Computed values

Task: estimate the r²SCAN+rVV10 result for triclinic C$_{15}$H$_{13}$BrN$_{2}$ (space group P-1).
Answer: unit cell volume (62 atoms) 604.5 Å³ and volume per atom 9.750 Å³

Q: What does HSEsol give for GaAl4BAs6 (space group P3m1)?
A: The unit-cell volume (12 atoms) is 251.3 Å³.

Q: What does r²SCAN give for orthorhombic TaSn (space group Pmmm)?
A: The cell volume is 733.3 Å³, the number of atoms in the cell is 36 and the volume per atom is 20.37 Å³.

Task: estimate the GFN1-xTB (tight binding) result for hexagonal TiS (space group P-6m2).
Answer: unit-cell volume (2 atoms) 31.44 Å³